## Ge2InPr2 in P4/mbm
r2SCAN results
cell volume V: 254.0 Å³
number of atoms in the cell: 10
volume per atom: 25.40 Å³

## Y3ScMg in C2/m
r2SCAN results
unit cell volume (20 atoms): 596.6 Å³

## GeRb2Se3 in C2/m
r2SCAN results
cell volume V: 838.3 Å³
number of atoms in the cell: 24

## ordered SnZrSe3.5Te0.5 in Pm
r2SCAN+D3(BJ) results
unit-cell volume: 325.6 Å³
number of atoms in the cell: 12

## GaInMgTe4 in P3m1
HSEsol results
unit cell volume: 223.9 Å³
number of formula units Z: 1

## Nb2Pd in Fmmm
r2SCAN+rVV10 results
conventional cell volume (12 atoms): 199.4 Å³
volume per atom: 16.62 Å³

## orthorhombic GeNi
LDA results
unit-cell volume (8 atoms): 101.3 Å³

## AsMo in P6_3/mmc
LDA results
unit-cell volume: 62.35 Å³
number of atoms in the cell: 4

## CaNb2O8Sn in I-4m2
MACE-MPA-0 (machine-learned potential) results
volume of the unit cell: 341.9 Å³
number of atoms in the cell: 24
volume per atom: 14.25 Å³

## Hf4S7Se in R3m
PBE results
unit cell volume (hexagonal axes): 856.2 Å³
number of formula units Z: 3

## HoO6Rh3 in C2/m
r2SCAN results
unit cell volume: 245.2 Å³
number of formula units Z: 2
volume per atom: 12.26 Å³

## MgMoO6Pt in P-1
r2SCAN results
unit cell volume (Z = 2): 197.1 Å³